Calculated properties

Nb2WTaC4 (P3m1) by SOGGA -> cell volume V (Z = 1) 87.78 Å³
CoLiP2O7 (P1) by PBE+U -> volume of the conventional unit cell 117.0 Å³, number of formula units Z 1